bcc Ta(110) covered by WC-type MoP(0001), coincidence cell 2 by r2SCAN+rVV10 => work of separation 5.44 J/m², shortest distance across 2.54 Å, contact potential -0.735 eV
Au(111) on ZnWO4(010) (wolframite structure) by r2SCAN+rVV10 (remark: this method failed a lab check: a work of adhesion's change between two substrates) => work of separation 0.590 J/m², work of adhesion (at most twice the metal's surface energy) 0.588 J/m², contact angle 121 degrees
tetragonal HfO$_2$(100) covered by cubic SrS(100) by r2SCAN+rVV10 => work of separation 0.95 J/m², shortest distance across 2.47 Å, interface dipole -0.38 eV
orthorhombic MgB$_7$(001) covered by rhombohedral Bi$_2$GeTe$_4$(0001) by r2SCAN+rVV10 => work of separation 1.44 J/m², shortest distance across 2.24 Å, interface dipole 0.60 eV